Crystal  Space group  Case  Theory  Remark  Result
Fe₉CeSi₄  I4/mcm, #140  -  r²SCAN + SOC  -  orbital magnetic moment of cerium with spins along c -0.328 μ_B; orbital contribution to the Ce magnetic moment with spins oriented along the a axis -0.295 μ_B
La₃WO₉B  P6₃, #173  -  r²SCAN  -  principal EFG component Vzz at the B site 2.68 ×10²¹ V/m²; B quadrupolar asymmetry parameter ηQ 0.00; B quadrupolar coupling magnitude 2.63 MHz; highest nuclear quadrupole resonance frequency of boron 1.32 MHz
C₂₁H₁₇NO  Pc, #7  -  r²SCAN+rVV10  -  energy above the convex hull 163 meV per atom; E_coh 5.28 eV/atom; ρ_calc 1.34 g/cc
LaAg4Al  Cmmm  -  r²SCAN  -  absorption cross section per particle volume (C_abs/V) for a small sphere immersed in water, 400 to 700 nm 32 μm²/μm³; absorption cross section per particle volume (C_abs/V) for a small sphere immersed in water, 700 to 1350 nm 4.4 μm²/μm³
Ca₂V₂O₉  C2/c, #15  -  r²SCAN  -  maximum local spin magnetic moment μ_spin within a sphere 0.57 μ_B
Ga₂S₃ (gallium(III) sulfide)  R3̄m, #166  n-type carriers  r²SCAN + SOC  The undoped crystal's own electrons and holes change the coefficient by 10 μV/K or more up to 10¹⁸ per cm³ at 600 K and up to 10¹⁹ at 900 K, and the second set's often at heavier doping and lower temperature too. Those values hang on the gap, and on giving electrons and holes the same relaxation time. r2SCAN usually makes a gap too narrow  Seebeck coefficient at 600 K and a carrier concentration of 1e+18 cm⁻³ -361 μV K⁻¹; Seebeck coefficient at 600 K and a carrier concentration of 1e+19 cm⁻³ -323 μV K⁻¹; Seebeck coefficient at 600 K and a carrier concentration of 1e+20 cm⁻³ -149 μV K⁻¹; Seebeck coefficient at 600 K and a carrier concentration of 1e+21 cm⁻³ -51 μV K⁻¹
AuCu₃Ba₂Sb₄  P4̄m2, #115  -  r²SCAN  -  interband ε2 at 3 eV 13; interband ε2 at 5 eV 7.4
ZnCaFr₂I₆  P3̄m1, #164  -  GGA-PBEsol  -  K0 12 GPa
SrRhZn3  P4/nmm  (101) surface  r²SCAN  -  surface energy γ 0.99 J/m2
Pnma SrHfO₃ (001) grown on Pm3̄m NiAl (110)  -  -  r²SCAN+rVV10  this method missed its lab check  bulk static dielectric constant of the film material along the film normal 25.9; optical dielectric constant of the film's bulk crystal along the film normal 4.13
diamond cubic silicon  -  hole carriers  PBEsol on HSE06 bands + SOC  -  multivalley density of states effective mass (300 K) 0.86 m₀; band-edge effective density of states at T = 300 K 2.0 ×10¹⁹ per cm³; modelled thermopower at 300 K for a carrier density of 1 × 10¹⁸ cm⁻³ 430 μV K⁻¹; modelled peak thermoelectric power factor at 300 K 56 μW/(cm K²); ε_inf 11.6; static dielectric constant 11.6
YCaSeS  P4mm, #99  -  SevenNet-0 (machine-learned potential)  -  Hill shear modulus 31.13 GPa; Young's modulus (Voigt–Reuss–Hill average) 80.69 GPa; single-crystal elastic constant C11 104.5 GPa; single-crystal elastic constant C12 65.38 GPa; single-crystal elastic constant C13 29.23 GPa; single-crystal elastic constant C33 137.2 GPa
ReWS2Se2  Pm  -  r²SCAN+D3(BJ)  -  volume per atom 19.2 Å³ per atom
Hg₂Ta₇C₆  P3̄m1, #164  -  r²SCAN  -  enthalpy of formation -0.55 eV/atom
Rh3GeBi2  Cmc21  -  r²SCAN  -  density of states at the Fermi energy including spin-orbit interaction 0.49 per eV per atom
P4/mcc NbTe₄ (100) grown on I4̄2d ZnSnAs₂ (110)  -  -  r²SCAN+rVV10  this method failed a lab check: work of separation  work of separation W_sep 0.441 J/m2